Calculated properties

With PBE0, we obtain for ytterbium [#225] a unit-cell volume of 167.2 Å³, a number of atoms in the cell of 4 and a volume per atom of 41.81 Å³.
With r2SCAN, we obtain for LuPaPt₄ [#107] a unit-cell volume (Z = 2) of 229.2 Å³ and a volume per atom of 19.10 Å³.